Task: estimate the r²SCAN+rVV10 with HSE06 band edges result for Nb incorporated on the Hf sublattice (Nb_Hf) in rhombohedral HfS2 (space group #166).
Answer: unpaired electrons (charge +1) 0.00, unpaired electrons (charge 0) 1 and unpaired electrons (charge -1) 2

Task: estimate the r²SCAN with HSE06 band edges result for Mg incorporated on the Y sublattice (Mg_Y) in monoclinic Y4Al2O9 (space group #14) (site multiplicity 4, Wyckoff letter e, coordinates 0.34 0.13 0.94) (remark: further charges may be stable).
Answer: unpaired electrons (charge +2) 1, unpaired electrons (charge 0) 1 and unpaired electrons (charge -1) 0.00

Q: What does r²SCAN with HSE06 band edges give for Al incorporated on the Ti sublattice (Al_Ti) in orthorhombic Pb3ZrTi2O9 (space group #25) (remark: further charges may be stable)?
A: The unpaired electrons (charge 0) is 1 and the unpaired electrons (charge -1) is 0.00.

Q: What does r²SCAN+rVV10 with HSE06 band edges give for a Te interstitial (Te_i) in orthorhombic HgZn3Te4 (space group #31)?
A: The unpaired electrons (charge +2) is 0.00, the unpaired electrons (charge +1) is 1 and the unpaired electrons (charge 0) is 0.00.

Task: estimate the r²SCAN with HSE06 band edges result for Na on Sr's site in celestine (SrSO4) (space group Pnma).
Answer: unpaired electrons (charge 0) 1 and unpaired electrons (charge -1) 0.00

Q: What does r²SCAN with HSE06 band edges give for Nb incorporated on the Zr sublattice (Nb_Zr) in triclinic Hf3ZrO8 (space group #2)?
A: The unpaired electrons (charge +1) is 0.00, the unpaired electrons (charge 0) is 1 and the unpaired electrons (charge -1) is 2.

Q: What does r²SCAN+rVV10 with HSE06 band edges give for a S interstitial (S_i) in rhombohedral KTbS2 (space group #166) (remark: further charges may be stable)?
A: The unpaired electrons (charge +2) is 0.00, the unpaired electrons (charge +1) is 1, the unpaired electrons (charge 0) is 0.00 and the unpaired electrons (charge -2) is 0.00.

Q: What does r²SCAN with HSE06 band edges give for Ca vacancy in SrCa5O6 (space group C2/m) (site 4g at 0 0.33 0)?
A: The unpaired electrons (charge -1) is 1 and the unpaired electrons (charge -2) is 0.00.

Q: What does r²SCAN with HSE06 band edges give for Si vacancy in Ca4MgSi2N6 (space group Fddd)?
A: The unpaired electrons (charge +2) is 0.00, the unpaired electrons (charge +1) is 1, the unpaired electrons (charge 0) is 0.00, the unpaired electrons (charge -1) is 1, the unpaired electrons (charge -2) is 0.00 and the unpaired electrons (charge -3) is 1.

Q: What does r²SCAN+rVV10 with HSE06 band edges give for Fe incorporated on the Mg sublattice (Fe_Mg) in cubic MgCd7Te8 (space group #216)?
A: The unpaired electrons (charge +1) is 5, the unpaired electrons (charge 0) is 4 and the unpaired electrons (charge -1) is 3.

Q: What does r²SCAN+rVV10 with HSE06 band edges give for an In monovacancy (V_In) in rhombohedral InAlSb2 (space group #160) (remark: further charges may be stable)?
A: The unpaired electrons (charge -2) is 1 and the unpaired electrons (charge -3) is 0.00.

Q: What does r²SCAN with HSE06 band edges give for In on Ge's site in type-II clathrate Ge (space group Fd-3m) (site 96g at 0.07 0.07 0.37)?
A: The unpaired electrons (charge 0) is 1 and the unpaired electrons (charge -1) is 0.00.